* delta-NaAsSe2: B3LYP cell volume 1885 Å³, number of atoms in the cell 64
* LaFe4P12 (Im-3): MACE-MPA-0 (machine-learned potential) cell volume 479.1 Å³, number of atoms in the cell 34
* CaAg2Ga4 (I4/mmm): DFT-PBEsol cell volume (14 atoms) 260.5 Å³, volume per atom 18.61 Å³
* CrMnSe2 (P4/mmm): DFT-r2SCAN cell volume (4 atoms) 78.94 Å³